First-principles data

hybrid DFT (HSE06) predicts that oxygen-site sulfur (S_O) in melt-quenched amorphous tantalum-oxygen (28.6 at.% Ta and 71.4 at.% O) (remark: this method failed its lab check; a learned potential made the glass) has a standard deviation over sites of the transition level above valence band (+2/+1) of 0.35 eV, a standard deviation over sites of the transition level above valence band (+1/0) of 0.26 eV, a standard deviation over sites of the transition level above valence band (0/-1) of 0.14 eV and a standard deviation over sites of the transition level above valence band (+2/0) of 0.26 eV.
hybrid DFT (HSE06) predicts that titanium-site copper (Cu_Ti) in melt-quenched amorphous titanium-oxygen (33.3 at.% Ti and 66.7 at.% O) (remark: this method failed its lab check; a learned potential made the glass) has a standard deviation over sites of the transition level above valence band (-1/-2) of 0.07 eV and a standard deviation over sites of the transition level above valence band (-2/-3) of 0.15 eV.
hybrid DFT (HSE06) predicts that titanium-site gallium (Ga_Ti) in melt-quenched amorphous strontium-titanium-oxygen (20 at.% Sr, 20 at.% Ti and 60 at.% O) (remark: this method failed its lab check; a learned potential made the glass) has a standard deviation over sites of the transition level above valence band (0/-1) of 0.26 eV.
hybrid DFT (HSE06) predicts that F on O's site in amorphous SiO2 (remark: this method failed its lab check; a learned potential made the glass; HSE06 spreads holes too much in silica) has a standard deviation over sites of the transition level above valence band (+1/0) of 0.24 eV, a standard deviation over sites of the transition level above valence band (0/-1) of 0.46 eV and a standard deviation over sites of the transition level above valence band (+1/-1) of 0.12 eV.
hybrid DFT (HSE06) predicts that silicon-site gallium (Ga_Si) in melt-quenched amorphous silicon-nitrogen-oxygen (36.4 at.% Si, 18.2 at.% N and 45.5 at.% O) (remark: this method failed its lab check in oxides; a learned potential made the glass; HSE06 spreads holes too much in silica; often metastable; the carrier often lies away from the defect) has a standard deviation over sites of the transition level above valence band (-1/-2) of 1.07 eV.
hybrid DFT (HSE06) gives Si on N's site in amorphous Si2N2O (remark: this method failed its lab check in oxides; a learned potential made the glass) a standard deviation over sites of the transition level above valence band (+2/+1) of 0.25 eV, a standard deviation over sites of the transition level above valence band (+1/0) of 0.95 eV, a standard deviation over sites of the transition level above valence band (0/-1) of 0.76 eV and a standard deviation over sites of the transition level above valence band (+1/-1) of 0.81 eV.
hybrid DFT (HSE06) gives a native oxygen interstitial (Oᵢ) in melt-quenched amorphous gallium-oxygen (40 at.% Ga and 60 at.% O) (remark: this method failed its lab check; a learned potential made the glass) a standard deviation over sites of the transition level above valence band (+1/0) of 0.49 eV, a standard deviation over sites of the transition level above valence band (0/-1) of 0.36 eV, a standard deviation over sites of the transition level above valence band (-1/-2) of 0.29 eV, a standard deviation over sites of the transition level above valence band (0/-2) of 0.32 eV and a standard deviation over sites of the transition level above valence band (+1/-2) of 0.29 eV.
hybrid DFT (HSE06) gives oxygen-site carbon (C_O) in melt-quenched amorphous niobium-oxygen (28.6 at.% Nb and 71.4 at.% O) (remark: this method failed its lab check; a learned potential made the glass) a standard deviation over sites of the transition level above valence band (+2/+1) of 0.34 eV, a standard deviation over sites of the transition level above valence band (+1/0) of 0.42 eV, a standard deviation over sites of the transition level above valence band (+2/0) of 0.29 eV, a standard deviation over sites of the transition level above valence band (0/-2) of 0.19 eV and a standard deviation over sites of the transition level above valence band (+1/-2) of 0.18 eV.
hybrid DFT (HSE06) gives nitrogen in an interstitial position (Nᵢ) in melt-quenched amorphous yttrium-oxygen (40 at.% Y and 60 at.% O) (remark: this method failed its lab check; a learned potential made the glass) a standard deviation over sites of the transition level above valence band (+1/0) of 0.36 eV, a standard deviation over sites of the transition level above valence band (0/-1) of 0.29 eV, a standard deviation over sites of the transition level above valence band (-1/-2) of 0.07 eV, a standard deviation over sites of the transition level above valence band (-2/-3) of 0.32 eV, a standard deviation over sites of the transition level above valence band (+1/-1) of 0.28 eV and a standard deviation over sites of the transition level above valence band (-1/-3) of 0.19 eV.
hybrid DFT (HSE06) predicts that zinc-site silicon (Si_Zn) in melt-quenched amorphous zinc-tin-oxygen (20 at.% Zn, 20 at.% Sn and 60 at.% O) (remark: this method failed its lab check; a learned potential made the glass; often metastable; the carrier often lies away from the defect) has a standard deviation over sites of the transition level above valence band (+2/0) of 0.13 eV.
hybrid DFT (HSE06) gives Sc on Zr's site in amorphous ZrO2 (remark: this method failed its lab check; a learned potential made the glass) a standard deviation over sites of the transition level above valence band (0/-1) of 0.20 eV.
hybrid DFT (HSE06) predicts that interstitial Pt in amorphous La2Si2O7 (remark: this method failed its lab check; a learned potential made the glass) has a standard deviation over sites of the transition level above valence band (+3/+2) of 0.26 eV, a standard deviation over sites of the transition level above valence band (+2/+1) of 0.22 eV, a standard deviation over sites of the transition level above valence band (+1/0) of 0.28 eV and a standard deviation over sites of the transition level above valence band (0/-1) of 0.31 eV.
hybrid DFT (HSE06) gives aluminum-site rhodium (Rh_Al) in melt-quenched amorphous zirconium-aluminum-oxygen (18.2 at.% Zr, 18.2 at.% Al and 63.6 at.% O) (remark: this method failed its lab check; a learned potential made the glass) a standard deviation over sites of the transition level above valence band (+1/0) of 0.14 eV, a standard deviation over sites of the transition level above valence band (0/-1) of 0.35 eV and a standard deviation over sites of the transition level above valence band (-1/-2) of 0.36 eV.
hybrid DFT (HSE06) gives interstitial Na in amorphous AlN (remark: this method failed its lab check in oxides; a learned potential made the glass; the carrier often lies away from the defect) a standard deviation over sites of the transition level above valence band (+1/0) of 0.23 eV.
hybrid DFT (HSE06) predicts that scandium-site magnesium (Mg_Sc) in melt-quenched amorphous scandium-oxygen (40 at.% Sc and 60 at.% O) (remark: this method failed its lab check; a learned potential made the glass; the carrier often lies away from the defect) has a standard deviation over sites of the transition level above valence band (0/-1) of 0.13 eV.